Calculated properties

rVV10 predicts that Hf2CH (space group R-3m) has a volume of the unit cell (hexagonal axes) of 149.8 Å³ and a number of atoms in the cell of 12.

r²SCAN gives Zr6TiN8 (space group Fm-3m) a volume of the unit cell (60 atoms) of 737.4 Å³.

r²SCAN+rVV10 predicts that Cd2OS (space group I-42d, #122) has a volume of the unit cell (16 atoms) of 320.2 Å³.

PET-OMat-S (machine-learned potential) predicts that Co2B3 (space group P63/mmc, #194) has a volume of the unit cell (Z = 2) of 80.07 Å³ and a volume per atom of 8.007 Å³.

r²SCAN+rVV10 predicts that K2Na(BF4)3 (space group P212121) has a volume of the unit cell of 1073 Å³ and a number of atoms in the cell of 72.

GGA-PBE gives Ag4OS (space group P-43m, #215) a volume of the unit cell (Z = 1) of 134.0 Å³ and a volume per atom of 22.33 Å³.

r²SCAN gives RuAgRb2Br6 (space group P-3m1, #164) a volume of the unit cell (Z = 1) of 327.7 Å³.

MACE-MPA-0 (machine-learned potential) gives Zn4YBa (space group Immm, #71) (remark: doubtful: it relaxed to a cell whose proportions differ from the given one's by over 8%) a volume of the unit cell (12 atoms) of 291.0 Å³.

HSE predicts that Al2ZnMg2 (space group P2/m, #10) has a volume of the unit cell of 93.48 Å³, a number of formula units Z of 1 and a volume per atom of 18.70 Å³.

GGA-PBEsol gives wurtzite aluminium antimonide (space group P63mc, #186) a volume of the unit cell (4 atoms) of 116.5 Å³ and a volume per atom of 29.13 Å³.

r²SCAN predicts that GdRbS2 (space group R-3m, #166) has a volume of the unit cell (hexagonal axes) of 336.6 Å³ and a number of formula units Z of 3.

r²SCAN+rVV10+SOC gives Pd5GeP (space group P4/mmm, #123) a volume of the unit cell of 103.0 Å³ and a number of atoms in the cell of 7.

rVV10 gives GaMo2 (space group I4/mmm, #139) a volume of the unit cell (6 atoms) of 95.15 Å³.

r²SCAN predicts that AlCr3Nb2 (space group R-3m, #166) has a volume of the unit cell (hexagonal axes, Z = 3) of 254.0 Å³ and a volume per atom of 14.11 Å³.

HSEsol gives TcMg16Sb7N24 (space group Pm, #6) a volume of the unit cell (48 atoms) of 629.8 Å³ and a volume per atom of 13.12 Å³.

r²SCAN+rVV10 gives BiSnBr (space group P3m1, #156) a volume of the unit cell (Z = 1) of 89.74 Å³.

r²SCAN+rVV10 gives ErTbSe2Br2 (space group Pmm2, #25) a volume of the unit cell (6 atoms) of 181.4 Å³.

MACE-MPA-0 (machine-learned potential) gives CaGe2 (space group P63mc) a volume of the unit cell (Z = 2) of 142.3 Å³.

HSE gives SnCu2Cl6 (space group R-3, #148) a volume of the unit cell (hexagonal axes) of 739.5 Å³ and a number of formula units Z of 3.

r²SCAN gives Sc2(SO3)3 (space group P63/m) a volume of the unit cell of 428.4 Å³ and a number of formula units Z of 2.

optB88-vdW predicts that MoN2 (space group P6422) has a volume of the unit cell (9 atoms) of 187.4 Å³.

r²SCAN+rVV10 predicts that YErNCl3 (space group C2/m, #12) has a volume of the unit cell of 524.6 Å³ and a number of formula units Z of 4.

GGA-PBE gives Pb2SbBr (space group P3m1, #156) a volume of the unit cell (4 atoms) of 157.8 Å³.

BEEF-vdW gives CsY2RbS4 (space group P-6m2, #187) a volume of the unit cell (8 atoms) of 230.8 Å³.

GGA-PBE gives GaInAl2S6 (space group R3, #146) a volume of the unit cell (hexagonal axes) of 570.6 Å³ and a number of atoms in the cell of 30.

PBE+D3(BJ) gives Mo4S5Se3 (space group Cm) a volume of the unit cell of 435.6 Å³ and a number of formula units Z of 2.

r²SCAN+U predicts that lithium calcium orthosilicate (Li2CaSiO4) (space group I-42m, #121) has a volume of the unit cell of 163.4 Å³ and a number of formula units Z of 2.

r²SCAN+rVV10 gives LaCo4Sn3Sb9 (space group P1) a volume of the unit cell (Z = 1) of 375.0 Å³.

HSE predicts that GeTiO4 (space group Pmmm, #47) has a volume of the unit cell of 118.0 Å³, a number of formula units Z of 2 and a volume per atom of 9.832 Å³.

GFN1-xTB (tight binding) gives AlGa5As6 (space group Cm, #8) a volume of the unit cell (24 atoms) of 567.2 Å³ and a volume per atom of 23.63 Å³.

r²SCAN predicts that AuRuTa4 (space group P4/mmm, #123) has a volume of the unit cell of 103.9 Å³ and a number of formula units Z of 1.

GGA-PBE gives hexagonal barium cobaltate a volume of the unit cell (10 atoms) of 134.2 Å³.